DFT results

Compound, Symmetry, Theory, Remark, ΔE_mix vs. R-3m GeTe and R-3m GeSe [meV atom⁻¹]
Ge₄TeSe₃, R-3m, HSE06, doubtful: it includes the strain energy of another functional's geometry, 4.535